Calculated properties

compound, symmetry, method, remark, net moment [μB per formula unit]
Ti2FePt9, P4/mmm, optPBE-vdW, not the ground state, 4.77
CrRu2Ga, Fm-3m, PBEsol+SOC, other calculations of this phase find no net moment, 1.15
Co2AlF9, C2, PBE+U, -, 0.00
CoFe, R-3m, WC, -, 3.74